DFT-LDA run on MnPtCo2Ni4B8 (space group Cm) finished: density of states within about 0.4 eV of the Fermi level = 0.420 states/eV per atom
PBEsol+DMFT run on Fe7GaN2 (space group P4/mmm) finished: largest lasting moment of a d shell in the paramagnet = 2.686 μB, largest instantaneous moment of a d shell = 2.864 μB